DFT results

delafossite CuAlO2 (space group R-3m), Cu on Al's site by r2SCAN with HSE06 band edges (remark: further charges may be stable) => dFC (electron capture, initial charge state 0) 0.38 eV, average phonon energy for electron capture in charge state 0 64 meV, Huang–Rhys factor (lower bound) for electron capture in the 0 charge state 5.9